r²SCAN gives ScZrNi4Ga2 (space group P-6m2) an average DOS within approximately ±0.2 eV of the Fermi level of 0.676 states/eV per atom.
BEEF-vdW gives the (001) facet of Cu2In (space group Cmcm) (6.4 Å film) (remark: doubtful) an average DOS within approximately ±0.2 eV of the Fermi level of 0.505 states/eV per atom.